| Crystal | Space group | Case | Theory | Remark | Result |
|---|---|---|---|---|---|
| SrAu2F12 | P-4m2 | p-type carriers | r²SCAN + spin-orbit coupling | - | Seebeck coefficient at 600 K (doping 1e+18 per cm³) 780 μV/K; Seebeck coefficient at 600 K (doping 1e+19 per cm³) 582 μV/K; Seebeck coefficient at 600 K (doping 1e+20 per cm³) 384 μV/K; Seebeck coefficient at 600 K (doping 1e+21 per cm³) 191 μV/K |
| ordered Mg0.75Zn0.25O | R-3m | p-type carriers | HSE06 + spin-orbit coupling | - | Seebeck coefficient at 600 K (doping 1e+18 per cm³) 778 μV/K; Seebeck coefficient at 600 K (doping 1e+19 per cm³) 580 μV/K; Seebeck coefficient at 600 K (doping 1e+20 per cm³) 382 μV/K; Seebeck coefficient at 600 K (doping 1e+21 per cm³) 195 μV/K |
| GaSbO4 | Cmmm | p-type carriers | HSE06 + spin-orbit coupling | - | Seebeck coefficient at 600 K (doping 1e+18 per cm³) 635 μV/K; Seebeck coefficient at 600 K (doping 1e+19 per cm³) 438 μV/K; Seebeck coefficient at 600 K (doping 1e+20 per cm³) 246 μV/K; Seebeck coefficient at 600 K (doping 1e+21 per cm³) 98 μV/K |
| SrWON2 | P1 | p-type carriers | r²SCAN + spin-orbit coupling | The undoped crystal's own electrons and holes change the coefficient by 10 μV/K or more up to 10¹⁹ per cm³ at 900 K, and the second set's often at heavier doping and lower temperature too. Those values hang on the gap, and on giving electrons and holes the same relaxation time. r2SCAN usually makes a gap too narrow. HSE06 gives these bands a gap of 1.41 eV | Seebeck coefficient at 600 K (doping 1e+18 per cm³) 672 μV/K; Seebeck coefficient at 600 K (doping 1e+19 per cm³) 481 μV/K; Seebeck coefficient at 600 K (doping 1e+20 per cm³) 284 μV/K; Seebeck coefficient at 600 K (doping 1e+21 per cm³) 97 μV/K |
| Y2HfO5 | Cmcm | p-type carriers | r²SCAN + spin-orbit coupling | - | Seebeck coefficient at 600 K (doping 1e+18 per cm³) 748 μV/K; Seebeck coefficient at 600 K (doping 1e+19 per cm³) 550 μV/K; Seebeck coefficient at 600 K (doping 1e+20 per cm³) 353 μV/K; Seebeck coefficient at 600 K (doping 1e+21 per cm³) 165 μV/K |
| CsCl-type CdO | - | electron transport | r²SCAN + spin-orbit coupling | The undoped crystal's own electrons and holes change the coefficient by 10 μV/K or more up to 10²⁰ per cm³ at 300 K, up to 10²⁰ at 600 K and up to 10²⁰ at 900 K, and the second set's often at heavier doping and lower temperature too. Those values, of which some even have their sign reversed, hang on the overlap, and on giving electrons and holes the same relaxation time. r2SCAN can close a real gap. HSE06 gives these bands no gap | Seebeck coefficient at 600 K (doping 1e+18 per cm³) 11 μV/K; Seebeck coefficient at 600 K (doping 1e+19 per cm³) 9 μV/K; Seebeck coefficient at 600 K (doping 1e+20 per cm³) -2 μV/K |
| In2GaAs3 | I-4m2 | holes | r²SCAN + spin-orbit coupling | The undoped crystal's own electrons and holes change the coefficient by 10 μV/K or more up to 10¹⁹ per cm³ at 600 K and up to 10¹⁹ at 900 K, and the second set's often at heavier doping and lower temperature too. Those values, of which some even have their sign reversed, hang on the gap, and on giving electrons and holes the same relaxation time. r2SCAN usually makes a gap too narrow. HSE06 gives these bands a gap of 0.49 eV | Seebeck coefficient at 600 K (doping 1e+18 per cm³) -15 μV/K; Seebeck coefficient at 600 K (doping 1e+19 per cm³) 325 μV/K; Seebeck coefficient at 600 K (doping 1e+20 per cm³) 183 μV/K; Seebeck coefficient at 600 K (doping 1e+21 per cm³) 76 μV/K |
| CrO2F2 | P21/c | holes | HSE06 + spin-orbit coupling | The holes are so heavy that they may hop rather than move in bands, which the calculation assumes | Seebeck coefficient at 600 K (doping 1e+18 per cm³) 860 μV/K; Seebeck coefficient at 600 K (doping 1e+19 per cm³) 661 μV/K; Seebeck coefficient at 600 K (doping 1e+20 per cm³) 463 μV/K; Seebeck coefficient at 600 K (doping 1e+21 per cm³) 263 μV/K |
| La3BiO4Se3 | Amm2 | electrons | r²SCAN + spin-orbit coupling | - | Seebeck coefficient at 600 K (doping 1e+18 per cm³) -723 μV/K; Seebeck coefficient at 600 K (doping 1e+19 per cm³) -525 μV/K; Seebeck coefficient at 600 K (doping 1e+20 per cm³) -330 μV/K; Seebeck coefficient at 600 K (doping 1e+21 per cm³) -155 μV/K |
| RbScCr2O8 | C2/m | electron transport | HSE06 + spin-orbit coupling | - | Seebeck coefficient at 600 K (doping 1e+18 per cm³) -677 μV/K; Seebeck coefficient at 600 K (doping 1e+19 per cm³) -479 μV/K; Seebeck coefficient at 600 K (doping 1e+20 per cm³) -285 μV/K; Seebeck coefficient at 600 K (doping 1e+21 per cm³) -126 μV/K |
| alpha-Ca(BH4)2 | Fddd | electron transport | r²SCAN + spin-orbit coupling | - | Seebeck coefficient at 600 K (doping 1e+18 per cm³) -539 μV/K; Seebeck coefficient at 600 K (doping 1e+19 per cm³) -342 μV/K; Seebeck coefficient at 600 K (doping 1e+20 per cm³) -159 μV/K; Seebeck coefficient at 600 K (doping 1e+21 per cm³) -42 μV/K |
| BaIn | Cmcm | p-type carriers | HSE06 + spin-orbit coupling | - | Seebeck coefficient at 600 K (doping 1e+18 per cm³) -2 μV/K; Seebeck coefficient at 600 K (doping 1e+19 per cm³) -2 μV/K; Seebeck coefficient at 600 K (doping 1e+20 per cm³) -1 μV/K; Seebeck coefficient at 600 K (doping 1e+21 per cm³) 2 μV/K |
| monazite LaPO4 | - | p-type carriers | r²SCAN + spin-orbit coupling | - | Seebeck coefficient at 600 K (doping 1e+18 per cm³) 764 μV/K; Seebeck coefficient at 600 K (doping 1e+19 per cm³) 566 μV/K; Seebeck coefficient at 600 K (doping 1e+20 per cm³) 368 μV/K; Seebeck coefficient at 600 K (doping 1e+21 per cm³) 180 μV/K |
| SrYAuTe3 | P2_1/m | p-type carriers | r²SCAN + spin-orbit coupling | The undoped crystal's own electrons and holes change the coefficient by 10 μV/K or more up to 10¹⁸ per cm³ at 600 K and up to 10¹⁹ at 900 K, and the second set's often at heavier doping and lower temperature too. Those values hang on the gap, and on giving electrons and holes the same relaxation time. r2SCAN usually makes a gap too narrow. HSE06 gives these bands a gap of 0.79 eV | Seebeck coefficient at 600 K (doping 1e+18 per cm³) 436 μV/K; Seebeck coefficient at 600 K (doping 1e+19 per cm³) 312 μV/K; Seebeck coefficient at 600 K (doping 1e+20 per cm³) 143 μV/K; Seebeck coefficient at 600 K (doping 1e+21 per cm³) 34 μV/K |
| Zr2TiPd4Sb4 | I-42m | electron transport | HSE06 + spin-orbit coupling | - | Seebeck coefficient at 600 K (doping 1e+18 per cm³) -629 μV/K; Seebeck coefficient at 600 K (doping 1e+19 per cm³) -438 μV/K; Seebeck coefficient at 600 K (doping 1e+20 per cm³) -258 μV/K; Seebeck coefficient at 600 K (doping 1e+21 per cm³) -118 μV/K |
| Sr2SnS4 | Ama2 | electrons | r²SCAN + spin-orbit coupling | - | Seebeck coefficient at 600 K (doping 1e+18 per cm³) -535 μV/K; Seebeck coefficient at 600 K (doping 1e+19 per cm³) -340 μV/K; Seebeck coefficient at 600 K (doping 1e+20 per cm³) -168 μV/K; Seebeck coefficient at 600 K (doping 1e+21 per cm³) -70 μV/K |
| Sr2GaTaO6 | I4/m | electron transport | r²SCAN + spin-orbit coupling | - | Seebeck coefficient at 600 K (doping 1e+18 per cm³) -724 μV/K; Seebeck coefficient at 600 K (doping 1e+19 per cm³) -527 μV/K; Seebeck coefficient at 600 K (doping 1e+20 per cm³) -333 μV/K; Seebeck coefficient at 600 K (doping 1e+21 per cm³) -165 μV/K |
| RbAuCl4 | C2/c | p-type carriers | r²SCAN + spin-orbit coupling | The holes are so heavy that they may hop rather than move in bands, which the calculation assumes | Seebeck coefficient at 600 K (doping 1e+18 per cm³) 804 μV/K; Seebeck coefficient at 600 K (doping 1e+19 per cm³) 606 μV/K; Seebeck coefficient at 600 K (doping 1e+20 per cm³) 408 μV/K; Seebeck coefficient at 600 K (doping 1e+21 per cm³) 211 μV/K |
| CdSiP2 chalcopyrite | - | p-type carriers | HSE06 + spin-orbit coupling | - | Seebeck coefficient at 600 K (doping 1e+18 per cm³) 635 μV/K; Seebeck coefficient at 600 K (doping 1e+19 per cm³) 442 μV/K; Seebeck coefficient at 600 K (doping 1e+20 per cm³) 273 μV/K; Seebeck coefficient at 600 K (doping 1e+21 per cm³) 135 μV/K |
| SrMgO2 | Pnma | p-type carriers | r²SCAN + spin-orbit coupling | - | Seebeck coefficient at 600 K (doping 1e+18 per cm³) 792 μV/K; Seebeck coefficient at 600 K (doping 1e+19 per cm³) 594 μV/K; Seebeck coefficient at 600 K (doping 1e+20 per cm³) 395 μV/K; Seebeck coefficient at 600 K (doping 1e+21 per cm³) 199 μV/K |
| Hg2TeO3 | Pma2 | holes | r²SCAN + spin-orbit coupling | - | Seebeck coefficient at 600 K (doping 1e+18 per cm³) 592 μV/K; Seebeck coefficient at 600 K (doping 1e+19 per cm³) 394 μV/K; Seebeck coefficient at 600 K (doping 1e+20 per cm³) 204 μV/K; Seebeck coefficient at 600 K (doping 1e+21 per cm³) 60 μV/K |
| cubic ZrP2O7 | Pa-3 | p-type carriers | r²SCAN + spin-orbit coupling | The holes are so heavy that they may hop rather than move in bands, which the calculation assumes | Seebeck coefficient at 600 K (doping 1e+18 per cm³) 820 μV/K; Seebeck coefficient at 600 K (doping 1e+19 per cm³) 621 μV/K; Seebeck coefficient at 600 K (doping 1e+20 per cm³) 423 μV/K; Seebeck coefficient at 600 K (doping 1e+21 per cm³) 223 μV/K |
| AgAlTeS | Cc | electrons | r²SCAN + spin-orbit coupling | - | Seebeck coefficient at 600 K (doping 1e+18 per cm³) -370 μV/K; Seebeck coefficient at 600 K (doping 1e+19 per cm³) -184 μV/K; Seebeck coefficient at 600 K (doping 1e+20 per cm³) -64 μV/K |
| Hf3SiO8 | P-43m | holes | r²SCAN + spin-orbit coupling | The holes are so heavy that they may hop rather than move in bands, which the calculation assumes | Seebeck coefficient at 600 K (doping 1e+18 per cm³) 900 μV/K; Seebeck coefficient at 600 K (doping 1e+19 per cm³) 702 μV/K; Seebeck coefficient at 600 K (doping 1e+20 per cm³) 503 μV/K; Seebeck coefficient at 600 K (doping 1e+21 per cm³) 304 μV/K |
| ordered GaSb0.75As0.25 | P-43m | electron transport | HSE06 + spin-orbit coupling | - | Seebeck coefficient at 600 K (doping 1e+18 per cm³) -205 μV/K; Seebeck coefficient at 600 K (doping 1e+19 per cm³) -158 μV/K; Seebeck coefficient at 600 K (doping 1e+20 per cm³) -62 μV/K |